{"formula": "orthorhombic protactinium tungsten boride (PaWB2)", "sg": "#62", "xc": "r2SCAN", "total magnetic moment per atom [Bohr magnetons per atom]": 0.0}
{"formula": "rhombohedral Bi4S3Te3", "sg": "#160", "xc": "r2SCAN+D4", "total magnetic moment per atom [Bohr magnetons per atom]": 0.0}
{"formula": "TiWB2", "sg": "Pmma", "xc": "r2SCAN", "total magnetic moment per atom [Bohr magnetons per atom]": 0.0}
{"formula": "hexagonal holmium magnesium palladium hydride (HoMgPdH)", "sg": "#189", "xc": "r2SCAN", "remark": "4f moments left out", "total magnetic moment per atom [Bohr magnetons per atom]": 0.0}
{"formula": "Hg2HfI6", "sg": "R-3", "xc": "PBE", "total magnetic moment per atom [Bohr magnetons per atom]": 0.0}
{"formula": "monoclinic potassium vanadium oxide (K2V4O11)", "sg": "#12", "xc": "r2SCAN+rVV10", "total magnetic moment per atom [Bohr magnetons per atom]": 0.0}
{"formula": "ZnC2", "sg": "P-6m2", "xc": "LDA", "total magnetic moment per atom [Bohr magnetons per atom]": 0.0}
{"formula": "monoclinic MgRb2Se4Si", "sg": "#5", "xc": "r2SCAN+rVV10", "total magnetic moment per atom [Bohr magnetons per atom]": 0.0}
{"formula": "tetragonal strontium yttrium arsenide (SrY3As3)", "sg": "#123", "xc": "r2SCAN+rVV10", "total magnetic moment per atom [Bohr magnetons per atom]": 0.1}
{"formula": "orthorhombic lithium nickel rhodium boride (Li7Ni2Rh5B4)", "sg": "#65", "xc": "r2SCAN", "total magnetic moment per atom [Bohr magnetons per atom]": 0.0}
{"formula": "orthorhombic lutetium monogermanide", "sg": "#63", "xc": "PBE", "total magnetic moment per atom [Bohr magnetons per atom]": 0.0}
{"formula": "Li2CuSi", "sg": "P63/mmc", "xc": "PBE", "total magnetic moment per atom [Bohr magnetons per atom]": 0.0}